Simulation summary

compound & symmetry & case & method & lowest optical phonon at the zone centre (negative if imaginary) [cm⁻¹] \\
\hline
Na2LiRhH6 & P-3m1, trigonal & -0.8% (0001) biaxial strain & PET-MAD-S 1.6 (machine-learned potential) & 133.9 \\